DFT results

With HSE06 + spin-orbit coupling, we obtain for CB electrons in CaCdGe in P-62m, No. 189 a Seebeck coefficient at 600 K (doping 1e+18 per cm³) of -49 μV/K, a Seebeck coefficient at 600 K (doping 1e+19 per cm³) of -55 μV/K, a Seebeck coefficient at 600 K (doping 1e+20 per cm³) of -102 μV/K and a Seebeck coefficient at 600 K (doping 1e+21 per cm³) of -82 μV/K.

Calculations on Ca2RhPt3Ga4 in P-4m2, No. 115 with r2SCAN yield a formation energy of -0.9 eV per atom.